Simulation summary

formula	space group	case	functional	remark	result
orthorhombic CaF$_{2}$	-	$\mathrm{Gd_{Ca}}$ center	r2SCAN with HSE06 band edges	-	N$_{unpaired}$ (excluding 4f, q = +1) 0.00; N$_{unpaired}$ (excluding 4f, q = 0) 1; N$_{unpaired}$ (excluding 4f, q = -1) 0.00; N$_{unpaired}$ (excluding 4f, q = -2) 1
zircon-type HfSiO$_{4}$	-	$\mathrm{Nd_{Hf}}$ center	r2SCAN with HSE06 band edges	further charges may be stable	N$_{unpaired}$ (excluding 4f, q = 0) 1; N$_{unpaired}$ (excluding 4f, q = -1) 0.00
Dy$_{2}$ZnS$_{4}$	Pnma	$\mathrm{Zr_{Dy}}$ center, Wyckoff position 4a (0, 0, 0)	r2SCAN with HSE06 band edges	-	N$_{unpaired}$ (excluding 4f, q = +1) 0.00; N$_{unpaired}$ (excluding 4f, q = 0) 1; N$_{unpaired}$ (excluding 4f, q = -1) 2
Na$_{3}$NdSc$_{2}$Te$_{6}$	C2/m	$\mathrm{Zr_{Nd}}$ center	r2SCAN+rVV10 with HSE06 band edges	-	N$_{unpaired}$ (excluding 4f, q = +1) 0.00; N$_{unpaired}$ (excluding 4f, q = 0) 1; N$_{unpaired}$ (excluding 4f, q = -1) 2
Sr6TiO8	Fm-3m	Ho on Sr's site	r2SCAN with HSE06 band edges	further charges may be stable	N$_{unpaired}$ (excluding 4f, q = +1) 0.00; N$_{unpaired}$ (excluding 4f, q = 0) 1
Ba$_{3}$Ca$_{2}$Si$_{2}$N$_{6}$	C2/c	$\mathrm{Pm_{Ca}}$ center	r2SCAN with HSE06 band edges	further charges may be stable	N$_{unpaired}$ (excluding 4f, q = +1) 0.00; N$_{unpaired}$ (excluding 4f, q = 0) 1
ZnBe$_{3}$Te$_{4}$	P$\bar{4}$3m	$\mathrm{Tb_{Zn}}$ center	r2SCAN with HSE06 band edges	-	N$_{unpaired}$ (excluding 4f, q = +1) 0.00; N$_{unpaired}$ (excluding 4f, q = 0) 1
Al5As3S3	Pmm2	Pr on Al's site, site 2g at 0 0.35 0.03	r2SCAN with HSE06 band edges	-	N$_{unpaired}$ (excluding 4f, q = +1) 1; N$_{unpaired}$ (excluding 4f, q = 0) 0.00